| crystal | space group | theory | result |
|---|---|---|---|
| SbGa2NAs2 | Imm2 | rMS-RPBEl | cell volume 254.3 Å³; number of atoms in the cell 12; volume per atom 21.19 Å³ |
| FeAlH6 | R-3 | DFT-r2SCAN | cell volume (hexagonal axes) 173.9 Å³; number of formula units Z 3 |
| In6Rh | Pmn2_1 | DFT-PBEsol | cell volume 331.4 Å³; number of formula units Z 2 |
| orthorhombic SrPbO3 | Pnma | DFT (LDA) | cell volume (Z = 4) 284.4 Å³; volume per atom 14.22 Å³ |
| FeF2·2H2O | Immm | r²SCAN+rVV10 | cell volume (36 atoms) 319.0 Å³ |
| V6NaK2O13 | C2/m | PBE+U | cell volume 534.6 Å³; number of atoms in the cell 44 |
| W6OsHfSr24N32 | P1 | r²SCANh | cell volume (Z = 1) 1205 Å³; volume per atom 18.83 Å³ |
| NbWHfC3 | I4mm | DFT-HSE06 | cell volume 133.7 Å³; number of formula units Z 2 |
| In4KRb3As4H4 | R3m | DFT-PBEsol | cell volume (hexagonal axes) 1217 Å³; number of formula units Z 3; volume per atom 25.35 Å³ |
| Ag3CsO2 | P-3m1 | DFT-PBE | cell volume (Z = 1) 166.4 Å³ |
| ZnSrAsF | P4/nmm | PBE+D4 | cell volume 153.9 Å³; number of formula units Z 2 |
| PuSrF5 | C2/c | r²SCAN+U | cell volume 412.7 Å³; number of formula units Z 4 |